Computed values

orthorhombic ScHf [Pmma, orthorhombic] / r²SCAN / volume of the conventional unit cell 92.64 Å³ / number of formula units Z 2 / volume per atom 23.16 Å³
BaLiSi [P63/mmc] / r²SCAN+SOC / cell volume (Z = 2) 174.3 Å³
hexagonal NbPCl [P-6m2, hexagonal] / optB88-vdW / volume of the unit cell (Z = 2) 117.1 Å³
trigonal Cs2PbF6 [P-3m1, trigonal] / vdW-DF-C09 / unit cell volume (9 atoms) 164.9 Å³
tetragonal AuInSn2 [P4/mmm, tetragonal] / PET-OMat-S (machine-learned potential) / volume of the unit cell 100.3 Å³ / number of atoms in the cell 4 / volume per atom 25.08 Å³
monoclinic Co3PtNi2 [C2/m, monoclinic] / r²SCAN / volume of the conventional unit cell (Z = 2) 139.2 Å³
Cs2PbGe [Ibca] / r²SCAN / unit-cell volume (64 atoms) 2819 Å³
orthorhombic CaPdHg2In2 [Pmma, orthorhombic] / r²SCAN / unit cell volume 276.4 Å³ / number of formula units Z 2